First-principles data

GaYN2 (P3m1, trigonal) by DFT-LDA => unit cell volume 57.20 Å³, number of formula units Z 1
NiB2 (P6/mmm, hexagonal) by r2SCAN meta-GGA => cell volume V (3 atoms) 23.58 Å³